r2SCAN+rVV10 run on Ag2 Ba1 Ge1 S4 (I-42m, #121) finished: mass per unit volume = 4.95 g/cm3, formation energy ΔE_cp relative to the most competing phases = -31 meV per atom, atomisation energy per atom = 4.05 eV/atom [experiment: density = 4.898 g/cm³ (tetragonal, calculated from X-ray cell)]